compound  symmetry  system  method  remark  result  observed
Pt  Fm3̄m, #225  -  DFT (r2SCAN)  -  electronic DOS in a window of about ±0.2 eV centered on the Fermi energy 1.756 states/eV per atom; mean carrier speed at the Fermi energy 4.400 10⁵ m/s; directionally averaged bare plasma frequency 8.831 eV; orientation-averaged ρλ product 3.605 10⁻¹⁶ Ω m²  plasma energy 5.15 eV (fcc, optical)
rhombohedral Bi  -  at p = 2 GPa  DFT-PBE  doubtful  electronic DOS in a window of about ±0.2 eV centered on the Fermi energy 0.063 states/eV per atom  -
SnSeTe  -  two-dimensional structure, bilayer, parallel stacking, Te over Se  r2SCAN+D3(BJ)  -  electronic DOS in a window of about ±0.2 eV centered on the Fermi energy 0.314 states/eV per atom  -
B2 ZnY  Pm3̄m, #221  -  optB88-vdW  -  electronic DOS in a window of about ±0.2 eV centered on the Fermi energy 1.165 states/eV per atom; mean carrier speed at the Fermi energy 2.903 10⁵ m/s  -